Simulation summary

orthorhombic GaIn$_2$N$_2$As in Imm2, No. 44 was studied in PBEsol, where its unit cell volume (Z = 2) equals 208.9 Å³. Within r²SCAN, Cr3Re2C4 in R3m is found to have a unit cell volume (hexagonal axes) of 253.5 Å³ and a number of atoms in the cell of 27. Within r²SCAN+rVV10, tetragonal magnesium telluride in P4$_2$/mnm, No. 136 is found to have a volume of the conventional unit cell of 278.1 Å³, a number of atoms in the cell of 8 and a volume per atom of 34.76 Å³. Within r²SCANh, MgTa2O6 in P42/mnm is found to have a cell volume V of 203.8 Å³ and a number of atoms in the cell of 18. Within PBE, WGa2B2 in Imm2 is found to have a unit cell volume (10 atoms) of 128.6 Å³. Within MACE-MPA-0 (machine-learned potential), monoclinic Al$_2$Ga$_2$InAs$_4$P in Cm, No. 8 is found to have a unit cell volume of 480.3 Å³ and a number of formula units Z of 2. Within PBE+D3(BJ), trigonal hafnium ditelluride in P$\bar{3}$m1, No. 164 is found to have a cell volume (3 atoms) of 85.70 Å³. Within r²SCAN, GdY6ScSi8O28 in P1 is found to have a unit cell volume (44 atoms) of 558.8 Å³. β-tin telluride was studied in r²SCAN, where its unit-cell volume equals 257.1 Å³, its number of formula units Z equals 4 and its volume per atom equals 32.13 Å³. orthorhombic Sn$_2$Ga$_2$S$_5$ in Pna2$_1$, No. 33 was studied in rev-vdW-DF2, where its cell volume V (Z = 4) equals 851.0 Å³. tetragonal SiGeO$_4$ in I4$_1$md, No. 109 was studied in r²SCAN, where its volume of the conventional unit cell (24 atoms) equals 205.0 Å³. rhombohedral CdGeTe$_2$ in R$\bar{3}$m, No. 166 was studied in HSE06+D3, where its unit cell volume (hexagonal axes, Z = 3) equals 309.0 Å³ and its volume per atom equals 25.75 Å³. Within SevenNet-l3i5 (machine-learned potential), SnPb3Cl8 in Cm is found to have a unit cell volume (Z = 2) of 737.4 Å³. triclinic Sn$_{16}$Cd$_{15}$FeAs$_{24}$P$_8$ in P1, No. 1 was studied in r²SCAN+rVV10, where its unit cell volume equals 1730 Å³ and its number of formula units Z equals 1. tetragonal VBAsO in P4/nmm, No. 129 was studied in r²SCAN, where its unit cell volume (8 atoms) equals 110.7 Å³. Within r²SCAN, tetragonal Hf$_6$Ge in I4/mcm, No. 140 is found to have a unit cell volume (Z = 4) of 599.8 Å³. triclinic SrCuS$_2$O$_8$ in P$\bar{1}$, No. 2 was studied in r²SCAN, where its unit-cell volume (12 atoms) equals 141.6 Å³. Within PBE+D3(BJ), cubic silicon disulfide in Pa$\bar{3}$, No. 205 is found to have a unit cell volume (12 atoms) of 184.0 Å³ and a volume per atom of 15.34 Å³. Within PBEsol, hexagonal Sn$_5$Mg in P$\bar{6}$2m, No. 189 is found to have a unit cell volume of 151.9 Å³ and a number of formula units Z of 1. tetragonal Zn$_2$PdCoN in P4/mmm, No. 123 was studied in OFR2, where its volume of the conventional unit cell (Z = 1) equals 60.08 Å³ and its volume per atom equals 12.02 Å³. monoclinic cesium titanium trichloride in C2/m, No. 12 was studied in r²SCAN+U, where its cell volume V (20 atoms) equals 585.4 Å³. Cs2LiMoCl6 in P-3m1 was studied in r²SCAN+U+rVV10, where its cell volume (Z = 1) equals 271.5 Å³. orthorhombic Ti$_3$CSb in Cmcm, No. 63 was studied in r²SCAN+rVV10, where its unit cell volume (Z = 4) equals 302.8 Å³. Within PET-OMAD-S (machine-learned potential), rhombohedral Pb$_5$S$_2$Se$_3$ in R$\bar{3}$m, No. 166 is found to have a volume of the conventional unit cell (hexagonal axes) of 819.6 Å³ and a number of atoms in the cell of 30.